Q: What does HSE06 with spin–orbit coupling give for Be2MgP2 (P-3m1, No. 164)?
A: The intrinsic Seebeck coefficient along the a axis at 900 K is -84 μV/K, the Seebeck coefficient Sc of the undoped material at 600 K is -835 μV/K and the Seebeck coefficient Sc of the undoped material at 900 K is -592 μV/K.

Task: estimate the r2SCAN with spin–orbit coupling result for HfMgN2 (R-3m, No. 166).
Answer: thermopower S (undoped, T = 900 K) -447 μV/K

Task: estimate the HSE06 with spin–orbit coupling result for SrMg3Si2 (C2/m).
Answer: S (undoped, highest-σ direction, 300 K) 8 μV/K, S (undoped, highest-σ direction, 600 K) 19 μV/K, S (undoped, highest-σ direction, 900 K) 30 μV/K, 300 K undoped thermopower along the axis of second-highest σ 14 μV/K, 600 K undoped thermopower along the axis of second-highest σ 27 μV/K and 900 K undoped thermopower along the axis of second-highest σ 42 μV/K

Q: What does r2SCAN with spin–orbit coupling give for ZrHf2Se6 (C2/m, No. 12) (remark: The undoped crystal's own electrons and holes change the coefficient by 10 μV/K or more up to 10¹⁸ per cm³ at 600 K and up to 10¹⁹ at 900 K, and the second set's often at heavier doping and lower temperature too. Those values hang on the gap, and on giving electrons and holes the same relaxation time. r2SCAN usually makes a gap too narrow. HSE06 gives these bands a gap of 0.77 eV)?
A: The 300 K undoped thermopower along the axis of third-highest σ is -561 μV/K, the 600 K undoped thermopower along the axis of third-highest σ is -174 μV/K and the 900 K undoped thermopower along the axis of third-highest σ is -36 μV/K.

Q: What does HSE06 with spin–orbit coupling give for SnPdSe4 (C2/m, No. 12)?
A: The thermopower S (undoped, T = 300 K) is 82 μV/K, the thermopower S (undoped, T = 600 K) is 31 μV/K and the thermopower S (undoped, T = 900 K) is 25 μV/K.

Task: estimate the r2SCAN with spin–orbit coupling result for 2H-WTe2 (remark: The undoped crystal's own electrons and holes change the coefficient by 10 μV/K or more up to 10¹⁹ per cm³ at 900 K, and the second set's often at heavier doping and lower temperature too. Those values hang on the gap, and on giving electrons and holes the same relaxation time. r2SCAN usually makes a gap too narrow. HSE06 gives these bands a gap of 0.98 eV).
Answer: thermopower S (undoped, T = 600 K) -113 μV/K and thermopower S (undoped, T = 900 K) -115 μV/K

Q: What does HSE06 with spin–orbit coupling give for La4N2Te2S (C2/m, No. 12)?
A: The S (undoped, highest-σ direction, 600 K) is -804 μV/K, the S (undoped, highest-σ direction, 900 K) is -496 μV/K, the 600 K undoped thermopower along the axis of second-highest σ is 1013 μV/K, the 900 K undoped thermopower along the axis of second-highest σ is 725 μV/K, the 600 K undoped thermopower along the axis of third-highest σ is 54 μV/K and the 900 K undoped thermopower along the axis of third-highest σ is 48 μV/K.

Task: estimate the r2SCAN with spin–orbit coupling result for Ag2As3 (C2/m) (remark: The undoped crystal's own electrons and holes change the coefficient by 10 μV/K or more up to 10¹⁹ per cm³ at 600 K and up to 10²⁰ at 900 K, and the second set's often at heavier doping and lower temperature too. Those values, of which some even have their sign reversed, hang on the gap, and on giving electrons and holes the same relaxation time. r2SCAN usually makes a gap too narrow. HSE06 gives these bands a gap of 0.75 eV).
Answer: thermopower S (undoped, T = 300 K) -321 μV/K, thermopower S (undoped, T = 600 K) -183 μV/K and thermopower S (undoped, T = 900 K) -143 μV/K

Task: estimate the r2SCAN with spin–orbit coupling result for V2AgLiO4F4 (P2/c, No. 13) (remark: The holes are so heavy that they may hop rather than move in bands, which the calculation assumes).
Answer: S (undoped, highest-σ direction, 900 K) -239 μV/K, 900 K undoped thermopower along the axis of second-highest σ -291 μV/K and 900 K undoped thermopower along the axis of third-highest σ -193 μV/K

Q: What does HSE06 with spin–orbit coupling give for AuTeI (P2_1/c, No. 14)?
A: The S (undoped, highest-σ direction, 600 K) is 315 μV/K, the S (undoped, highest-σ direction, 900 K) is 155 μV/K, the 600 K undoped thermopower along the axis of second-highest σ is -598 μV/K, the 900 K undoped thermopower along the axis of second-highest σ is -418 μV/K, the 600 K undoped thermopower along the axis of third-highest σ is 105 μV/K and the 900 K undoped thermopower along the axis of third-highest σ is 172 μV/K.

Q: What does HSE06 with spin–orbit coupling give for SnBiBS4 (P2_1, No. 4)?
A: The thermopower S (undoped, T = 900 K) is 172 μV/K.

Q: What does r2SCAN with spin–orbit coupling give for Bi3SbTe6 (R-3m, No. 166) (remark: The undoped crystal's own electrons and holes change the coefficient by 10 μV/K or more up to 10¹⁹ per cm³ at 300 K, up to 10²⁰ at 600 K and up to 10²⁰ at 900 K, and the second set's often at heavier doping and lower temperature too. Those values hang on the gap, and on giving electrons and holes the same relaxation time. r2SCAN usually makes a gap too narrow. HSE06 gives these bands a gap of 0.12 eV)?
A: The intrinsic Seebeck coefficient along the a axis at 300 K is 48 μV/K, the intrinsic Seebeck coefficient along the a axis at 600 K is 6 μV/K, the intrinsic Seebeck coefficient along the a axis at 900 K is -11 μV/K, the Seebeck coefficient Sc of the undoped material at 300 K is 265 μV/K, the Seebeck coefficient Sc of the undoped material at 600 K is 206 μV/K and the Seebeck coefficient Sc of the undoped material at 900 K is 160 μV/K.